DFT results

With r2SCAN, we obtain for SnPd6Mg5 (space group Cmmm) an average volume per atom of 16.1 Å3/atom. With r2SCAN, we obtain for GaCoSc2 (space group Fm-3m) a logarithmic volume derivative of the magnetic moment of 0.76 and a bulk modulus (K) of 92.5 GPa. With r2SCAN, we obtain for RuCrP2 (space group Cmc21) a ρ of 6.62 g/cm³. With PBEsol, we obtain for Cd2Zn2SSeTe2 (space group P-4) (m/n superlattice, m = 2, n = 2) a direction-averaged hole mass mh (harmonic mean) of 0.224 m0.